Calculated properties

Formula, Symmetry, Method, Calculated Eg [eV]
Rb3AuGe4, Pmmn, r²SCAN, 1.07